When the (100) face of Be₈Na₆O₁₁ [P1̄, no. 2] (2 Be termination above Be, from the bulk band edges) is calculated with DFT-HSE06, the surface ionization energy is 5.96 eV.
We ran DFT-r2SCAN on Sr₄N₂S [Cmcm, no. 63] and found that its energy above hull is 28 meV/atom, its cohesive energy is 3.98 eV/atom and its density is 4.20 g/cm³.
We ran DFT-PBEsol on Mg₂Cd₂S₃Se [Pmm2, no. 25] and found that its theoretical smallest direct gap is 1.718 eV.
We ran DFT-r2SCAN on La2B4O9 [P-1] and found that its lattice thermal conductivity along a at 300 K by the Boltzmann equation in r2SCAN is 6.52 W/(m K), its lattice thermal conductivity along b at 300 K by the Boltzmann equation in r2SCAN is 5.18 W/(m K), its lattice thermal conductivity along c at 300 K by the Boltzmann equation in r2SCAN is 5.71 W/(m K), its free path beyond which half of the heat is carried at 300 K by the Boltzmann equation in r2SCAN is 64.1 nm, its mean lattice thermal conductivity with one isotope of each element at 300 K by the Boltzmann equation in r2SCAN is 5.67 W/(m K) and its share of the heat-carrying phonons' scattering that is by four-phonon collisions at 300 K by the Boltzmann equation in r2SCAN is 2.8 %.
As measured, La2O3 (P-3m1) has a = 3.93, c = 6.12 Å (hexagonal La2O3 type, X-ray diffraction) and a density of 6.565 g/cm³ (hexagonal). When hexagonal lanthana is calculated with DFT-r2SCAN, the lattice constant a is 3.935 Å, the lattice constant c is 6.126 Å, the density is 6.585 g/cm³, the mean distance to the nearest neighbour is 2.438 Å and the shortest distance from La to another atom is 2.366 Å.
When Re₂SbO₆ [C2/c, no. 15] is calculated with r2SCAN + spin-orbit coupling (remark: The undoped crystal's own electrons and holes change the coefficient by 10 μV/K or more up to 10²¹ per cm³ at 300 K, up to 10²¹ at 600 K and up to 10²¹ at 900 K, and the second set's often at heavier doping and lower temperature too. Those values, of which some even have their sign reversed, hang on the overlap, and on giving electrons and holes the same relaxation time. r2SCAN can close a real gap. HSE06 gives these bands no gap), the undoped Seebeck coefficient with scattering by density of states (300 K) is 3 μV/K, the undoped Seebeck coefficient with scattering by density of states (600 K) is 6 μV/K and the undoped Seebeck coefficient with scattering by density of states (900 K) is 12 μV/K.
When Ac₃O₄I [P4/mmm, no. 123] (for T = 600 K) is calculated with DFT-r2SCAN, the cubic forces at classical thermal displacements percent of harmonic is 21, the four phonon percent of heat carrying phonons scattering is 22 and the tunnelling percent of conductivity is 10.
When Zn₄Pd₅V [P4/mmm, no. 123] is calculated with DFT-r2SCAN, the mean Bader basin volume (V) is 11.1 Å³, the mean Bader basin volume (Pd) is 17.0 Å³ and the mean Bader basin volume (Zn) is 11.2 Å³.